Computed values

ScHfV2P2 in I4mm, no. 107 by DFT (PBEsol) → density of states within about 0.2 eV of the Fermi energy 0.388 states/eV per atom, modulus of rigidity (Hill average) 101.8 GPa, VRH Young's modulus 255.6 GPa, elastic stiffness coefficient c11 255.6 GPa, elastic stiffness coefficient c12 156.9 GPa, elastic stiffness coefficient c13 100.3 GPa
MgNb2O6(010) slab in Pbcn, no. 60 by band alignment (HSE06, as a correction to r2SCAN) (remark: about 0.7 eV less on a face of like energy) → HSE06 VBO for holes coming from cubic SiC 1.94 eV